Simulation summary

r²SCAN gives ZrRuIrAl in F-43m a mean Bader effective charge Q<sub>B</sub> of Zr of 1.72 e, a mean Bader effective charge Q<sub>B</sub> of Ru of -1.28 e, a mean Bader effective charge Q<sub>B</sub> of Ir of -2.29 e and a mean Bader effective charge Q<sub>B</sub> of Al of 1.85 e.

r2SCAN+rVV10 gives C<sub>4</sub>H<sub>7</sub>NO<sub>5</sub> in P2<sub>1</sub>2<sub>1</sub>2<sub>1</sub> a mean Bader effective charge Q<sub>B</sub> of C of 1.09 e, a mean Bader effective charge Q<sub>B</sub> of H of 0.44 e, a mean Bader effective charge Q<sub>B</sub> of O of -1.23 e and a mean Bader effective charge Q<sub>B</sub> of N of -1.31 e.

r²SCAN gives YSc<sub>2</sub>Ni in Immm a mean Bader effective charge Q<sub>B</sub> of Ni of -2.44 e.

r2SCAN+rVV10 gives Cs3Pa3US8 in R-3m a mean Bader effective charge Q<sub>B</sub> of Cs of 0.78 e, a mean Bader effective charge Q<sub>B</sub> of Pa of 2.07 e, a mean Bader effective charge Q<sub>B</sub> of U of 1.89 e and a mean Bader effective charge Q<sub>B</sub> of S of -1.31 e.

r²SCAN gives HfCrCo in Imma a mean Bader effective charge Q<sub>B</sub> of Hf of 1.31 e, a mean Bader effective charge Q<sub>B</sub> of Cr of -0.13 e and a mean Bader effective charge Q<sub>B</sub> of Co of -1.18 e.

r2SCAN+rVV10 predicts that Cs<sub>2</sub>Ta<sub>3</sub>Cl<sub>9</sub> in C2/m has a mean Bader effective charge Q<sub>B</sub> of Cs of 0.87 e, a mean Bader effective charge Q<sub>B</sub> of Ta of 1.43 e and a mean Bader effective charge Q<sub>B</sub> of Cl of -0.67 e.

r²SCAN gives SrIrGa<sub>2</sub> in Cmcm a mean Bader effective charge Q<sub>B</sub> of Sr of 1.37 e, a mean Bader effective charge Q<sub>B</sub> of Ir of -1.58 e and a mean Bader effective charge Q<sub>B</sub> of Ga of 0.10 e.

r²SCAN predicts that Fe4ErB in P6/mmm has a mean Bader effective charge Q<sub>B</sub> of Er of 1.54 e, a mean Bader effective charge Q<sub>B</sub> of Fe of -0.17 e and a mean Bader effective charge Q<sub>B</sub> of B of -0.85 e.

r²SCAN predicts that Ba<sub>2</sub>EuReO<sub>6</sub> in Fm-3m has a mean Bader effective charge Q<sub>B</sub> of Ba of 1.59 e, a mean Bader effective charge Q<sub>B</sub> of Eu of 1.80 e, a mean Bader effective charge Q<sub>B</sub> of Re of 2.72 e and a mean Bader effective charge Q<sub>B</sub> of O of -1.28 e.

r2SCAN+U gives Na<sub>3</sub>Fe(PO<sub>4</sub>)<sub>2</sub> in C2/c a mean Bader effective charge Q<sub>B</sub> of Na of 0.89 e, a mean Bader effective charge Q<sub>B</sub> of Fe of 2.04 e, a mean Bader effective charge Q<sub>B</sub> of P of 3.86 e and a mean Bader effective charge Q<sub>B</sub> of O of -1.56 e.

r²SCAN gives SrCaAu<sub>2</sub>In<sub>4</sub> in Amm2 a mean Bader effective charge Q<sub>B</sub> of Sr of 1.36 e, a mean Bader effective charge Q<sub>B</sub> of Ca of 1.40 e, a mean Bader effective charge Q<sub>B</sub> of Au of -1.33 e and a mean Bader effective charge Q<sub>B</sub> of In of -0.02 e.

r²SCAN gives CaSO<sub>4</sub> in Pmn2<sub>1</sub> a mean Bader effective charge Q<sub>B</sub> of Ca of 1.70 e, a mean Bader effective charge Q<sub>B</sub> of S of 4.09 e and a mean Bader effective charge Q<sub>B</sub> of O of -1.45 e.